Simulation summary

With HSE, we obtain for the titanium tungsten vanadium oxide Ti2WVO8 (Cm) (remark: another spin order may be lower) a magnetic moment of 2.60 μB per formula unit.
With r2SCAN+rVV10, we obtain for the hafnium zirconium nitride HfZrN2 (R-3m) a total magnetic moment of 0.00 μB per formula unit.
Calculations on intermetallic TiFeNiAl (F-43m) with HSE (remark: doubtful; other calculations of this phase find no net moment) yield a net magnetic moment of 1.0 μB/formula unit.
Calculations on ilmenite nickel titanate (R-3) with BLYP (remark: in its own antiferromagnetic order) yield a net magnetic moment per formula unit of 0.00 μB.